First-principles data

CuHfNS (R-3m, rhombohedral); DFT-HSE06; calculated least direct gap: 2.87 eV
TiMo (Cmmm, orthorhombic); DFT (LDA); density of states within about 0.2 eV of the Fermi level: 1.176 states/eV per atom; mean Fermi velocity: 4.523 10⁵ m/s
TiTaCN (P4/mmm, tetragonal); PET-OMAD-S (machine-learned potential); elastic constant C44: 119.4 GPa; Poisson's ratio (Hill average): 0.264; longitudinal speed of sound in a polycrystal: 6.987 km/s; transverse speed of sound in a polycrystal: 3.958 km/s; elastic Debye temperature: 604.0 K
NiAs-type PtSn (P63/mmc); DFT-PBEsol; lattice constant a: 4.123 Å; lattice constant c: 5.442 Å; density: 13.01 g/cm³; mean distance to the nearest neighbour: 2.731 Å [experiment: a = 4.103, c = 5.428 Å (NiAs type), density = 13.18 g/cm³ (niggliite, nickeline group)]
MgZnO2 (R-3m), -1.6% uniaxial strain along [1-100]; rigid-ion Morse (force field); lowest optical phonon at the zone centre (negative if imaginary): 193.1 cm⁻¹
NaPbCl3 (Pnma); r2SCAN+rVV10; volume: 24.2 Å³ per atom
Cd2SSe (P-4m2), -0.8% biaxial strain in the (001) plane; WC; calculated band gap: 0.62 eV
BaAl4 (I4/mmm); PBEsol, quasi-harmonic to first order; mean linear thermal expansion at 300 K by PBEsol: 15.0 10⁻⁶/K; mean linear thermal expansion from 300 to 1000 K by PBEsol: 15.9 10⁻⁶/K; mean Grüneisen parameter at 300 K by PBEsol: 1.44; thermal pressure coefficient at 300 K by PBEsol: 2.40 MPa/K
Rb2Cu2TiSe4 (P42/nnm, tetragonal); r2SCAN+rVV10; density: 4.86 g/cm³; energy above competing phases: -70 meV/atom; cohesive energy: 3.97 eV/atom
La3Th (Pmmm, orthorhombic); DFT-r2SCAN; net moment: 0.00 μB per atom
KClO4 (potassium chlorate(VII)) (C2/c, monoclinic); DFT-r2SCAN; net moment: 0.00 μB per atom
InAl2N3 (I-4m2); HSE06@PBE; calculated band gap: 2.93 eV